| Crystal | Theory | Cell volume [Å³] | Number of formula units Z |
|---|---|---|---|
| chalcopyrite CuBSe$_2$ | PET-OMAD-S (machine-learned potential) | 264.7 | 4 |